Computed values

DFT (LDA) predicts that CsCl-type OsSi has a unit cell volume of 25.08 Å³ and a number of atoms in the cell of 2.